Computed values

| Crystal | Symmetry | System | Method | Remark | Result |
|---|---|---|---|---|---|
| Sc2Cu2Si3 | P2_1/m, #11 | - | HSE12s | - | density of states within about 0.4 eV of the Fermi level 0.219 states/eV per atom |
| Na3Mn4F12 | Im-3, #204 | - | r²SCAN+U | - | mean Bader basin volume (Na) 8.6 Å³; mean Bader basin volume (Mn) 9.2 Å³; mean Bader basin volume (F) 15.1 Å³ |
| Mn5AgAs2 | Amm2 | - | r²SCAN+rVV10 | - | energy of formation -0.20 eV per atom |
| strontium yttrium ruthenate | P2_1/c, #14 | - | r2SCAN | - | energy of formation -2.73 eV per atom |
| BaOs2O6 | P-31m, #162 | - | r2SCAN | - | hole mass (in the ab plane) 0.90 m_e; hole mass (along c) 2.9 m_e |
| Tl2HgSiSe4 | I-42m, #121 | +1.2% shear, axes [110] and [001] | PBEsol | - | lowest optical phonon at the zone centre (negative if imaginary) 23.74 cm⁻¹ |
| OsC4O4 | Ibam, #72 | - | LDA | - | hole mass (harmonic mean over directions) 2.370 m_e |
| NaLaSe2(10-10) | R-3m, #166 | 12.5 Å thick | PBEsol | - | surface electron affinity 2.98 eV |
| K3InSi2O7 | P63/mmc | - | HSE06 | - | calculated band gap 4.98 eV |
| MnPdPtO6 | P-31c, #163 | - | HSE06 | doubtful: it includes the strain energy of another functional's geometry | energy relative to the P312 order 0.177 meV/atom |
| ordered TlIn0.5Ga0.5I2 | P2/m, #10 | - | HSE06 | - | calculated band gap 1.78 eV |
| Hg2CdGa2Sn6I14Br2Cl8 | P-1, #2 | - | HSE06+D3 | - | energy of formation -0.72 eV per atom |